cubic PtAlSn (F-43m) | PET-OMAD-S (machine-learned potential) | shear modulus (Hill average): 29.79 GPa | Young's modulus (Hill average): 82.44 GPa | highest zone-centre vibration of the computed cell: 264.1 cm⁻¹ | energy of mixing from PtSn2 and PtAl2 in the Fm-3m structure: -1.236 meV/atom | Poisson's ratio (Hill average): 0.384 | longitudinal speed of sound in a polycrystal: 4.032 km/s